Computed values

GGA-PBEsol predicts that Ni (nickel) has a cell volume V (4 atoms) of 41.53 Å³.